{"formula": "Ba2RhIrGa6", "sg": "C2/m", "xc": "r2SCAN", "elastic constant (C11) [GPa]": 137, "elastic constant (C12) [GPa]": 55.9, "elastic constant (C13) [GPa]": 70.8, "elastic constant (C22) [GPa]": 103, "elastic constant (C23) [GPa]": 66.2, "elastic constant (C33) [GPa]": 114}
{"formula": "PrPdIn", "sg": "P-62m", "xc": "r2SCAN", "permittivity at 633 nm (ε1)": 1.9, "permittivity at 633 nm (ε2)": 18}
{"formula": "WC-type zirconium monotelluride", "case": "selenium substitutional on tellurium (SeTe), 1 out of 18", "xc": "PET-MAD-S 1.6 (machine-learned potential)", "substitution energy [eV]": -0.8}
{"formula": "ZrTi5C6", "sg": "C2/m", "xc": "r2SCAN", "states at the Fermi level per eV per atom of its element (Zr 4d)": 0.090, "states at the Fermi level per eV per atom of its element (Ti 3d)": 0.12, "states at the Fermi level per eV per atom of its element (C 2p)": 0.14}
{"formula": "Ge₅Te₆", "sg": "C2/m, no. 12", "xc": "r²SCAN+rVV10", "plasma frequency [eV]": 3.61, "rms Fermi velocity [×10⁵ m/s]": 5.00, "resistivity times mean free path [×10⁻¹⁶ Ω m²]": 20.6, "lowest plasma frequency [eV]": 3.48, "highest plasma frequency [eV]": 3.77, "resistivity times mean free path along best axis [×10⁻¹⁶ Ω m²]": 18.5}
{"formula": "Ba₄Bi₂O(100)", "sg": "I4mm, no. 107", "case": "10.4 Å thin film", "xc": "HISS", "remark": "doubtful: the cells may differ in a second way, such as a distortion that only some of them made, so their differences needn't come from the stated change", "computed band gap [eV]": 0.6}
{"formula": "LaScSb", "sg": "I4/mmm", "xc": "r²SCAN+rVV10", "energy of formation [eV/atom]": -1.0}
{"formula": "BaMgPH", "sg": "P6₃mc, no. 186", "case": "(0001) in-plane biaxial strain of -2%", "xc": "r2SCAN", "volume [Å³/atom]": 23}